Task: estimate the r2SCAN+rVV10 result for ReNF4 (I4).
Answer: mass density 5.72 g/cm^3, decomposition energy ΔEd (compound minus competing phases) -2 meV/atom and cohesion energy 4.58 eV atom⁻¹

Q: What does r2SCAN give for Tb2AuGe6 (No. 38)?
A: The mass density is 8.56 g/cm^3, the decomposition energy ΔEd (compound minus competing phases) is 144 meV/atom and the D(EF) is 0.27 per eV per atom.